First-principles data

r²SCAN+rVV10 gives KGeVTe3 (space group No. 11) an effective density of states in the valence band at room temperature of 4.2e+19 per cm³, an energy separation to the next valence band of the same spin of 0.30 eV and a depth of the opposite-spin valence-band top below the VBM of 0.02 eV.
r²SCAN+U predicts that Zn2CrWO6 (space group P21/c) has an effective density of states in the valence band at room temperature of 1.6e+20 per cm³, an energy separation to the next valence band of the same spin of 0.00 eV and a depth of the opposite-spin valence-band top below the VBM of 1.91 eV.
r²SCAN+rVV10 gives C30H28Cu2N6O12 (space group No. 2) an effective density of states in the valence band at room temperature of 4.7e+20 per cm³ and an energy separation to the next valence band of the same spin of 0.16 eV.
r²SCAN+rVV10 predicts that C7H7N2NdO8 (space group No. 2) has an effective density of states in the valence band at room temperature of 1.5e+21 per cm³ and an energy spacing of the two uppermost valence bands of 0.03 eV.
r²SCAN+U+rVV10 predicts that MoAgCsCl6 (space group No. 149) has an effective density of states in the valence band at room temperature of 2.8e+20 per cm³, an energy separation to the next valence band of the same spin of 0.00 eV and a depth of the opposite-spin valence-band top below the VBM of 0.19 eV.
r²SCAN+U predicts that NiCa2SbO6 (space group No. 2) has an effective density of states in the valence band at room temperature of 2.3e+19 per cm³, an energy separation to the next valence band of the same spin of 0.14 eV and a depth of the opposite-spin valence-band top below the VBM of 0.38 eV.
r²SCAN+U gives Pa2FeNiO8 (space group No. 82) an effective density of states in the valence band at room temperature of 1.5e+19 per cm³, an energy separation to the next valence band of the same spin of 0.41 eV and a depth of the opposite-spin valence-band top below the VBM of 0.24 eV.
r²SCAN+rVV10 gives Co(IO3)2·4H2O (space group No. 14) an effective density of states in the valence band at room temperature of 2e+21 per cm³, an energy separation to the next valence band of the same spin of 0.00 eV and a depth of the opposite-spin valence-band top below the VBM of 0.72 eV.
r²SCAN+U+rVV10 predicts that Fe2(C2O4)(HPO4)2·2H2O (space group P-1) has an effective density of states in the valence band at room temperature of 2.2e+21 per cm³ and an energy separation to the next valence band of the same spin of 0.07 eV.
DFT (r2SCAN) predicts that TiNpRbO5 (space group No. 15) has an effective density of states in the valence band at room temperature of 2.7e+20 per cm³, an energy separation to the next valence band of the same spin of 0.02 eV and a depth of the opposite-spin valence-band top below the VBM of 1.69 eV.
DFT (r2SCAN) gives EuTaO4 (space group C2/c) an effective density of states in the valence band at room temperature of 7.6e+19 per cm³, an energy separation to the next valence band of the same spin of 0.03 eV and a depth of the opposite-spin valence-band top below the VBM of 0.40 eV.
r²SCAN+rVV10 gives Rb2AcUS4 (space group P2/m) an effective density of states in the valence band at room temperature of 1.7e+20 per cm³, an energy separation to the next valence band of the same spin of 0.06 eV and a depth of the opposite-spin valence-band top below the VBM of 2.73 eV.
r²SCAN+rVV10 gives C28H30N4NiO8 (space group P-1) an effective density of states in the valence band at room temperature of 7.2e+20 per cm³, an energy separation to the next valence band of the same spin of 0.50 eV and a depth of the opposite-spin valence-band top below the VBM of 0.49 eV.
DFT (r2SCAN) predicts that PuTl2Cs3O6 (space group No. 12) has an effective density of states in the valence band at room temperature of 2.2e+20 per cm³, an energy separation to the next valence band of the same spin of 0.03 eV and a depth of the opposite-spin valence-band top below the VBM of 0.02 eV.
r²SCAN+U gives BaMo(PO4)2 (space group P-3) an effective density of states in the valence band at room temperature of 3.6e+20 per cm³, an energy separation to the next valence band of the same spin of 0.15 eV and a depth of the opposite-spin valence-band top below the VBM of 1.29 eV.
r²SCAN+rVV10 predicts that PuBeCsS3 (space group No. 11) has an effective density of states in the valence band at room temperature of 4.1e+20 per cm³, an energy separation to the next valence band of the same spin of 0.00 eV and a depth of the opposite-spin valence-band top below the VBM of 1.81 eV.